DFT results

compound; space group; method; result
RbNaH2Cl4; I422; PBEsol+D3(BJ); "conventional cell volume (16 atoms) 336.9 Å³; volume per atom 21.05 Å³"
MgZn2-type Mo2Ni3Si; -; DFT-r2SCAN; "conventional cell volume 144.4 Å³; number of atoms in the cell 12; volume per atom 12.03 Å³"
LaYGeMoO8; I-4; MACE-MPA-0 (machine-learned potential); "conventional cell volume 315.3 Å³; number of atoms in the cell 24"
Cu2ZnSiSe3Te; Cm; DFT-PBEsol; "conventional cell volume 351.6 Å³; number of atoms in the cell 16"
Y2SiGe2; C2/m; PET-OMAD-S (machine-learned potential); "conventional cell volume 204.3 Å³; number of atoms in the cell 10"
Be4OsGe; F-43m; SCAN; conventional cell volume (24 atoms) 227.5 Å³
Pt2Cu3Ag3; Fmmm; DFT-PBEsol; "conventional cell volume 457.1 Å³; number of atoms in the cell 32"
CaAl2Si2-type BaCd2As2; P-3m1; DFT-r2SCAN; "conventional cell volume 138.8 Å³; number of atoms in the cell 5"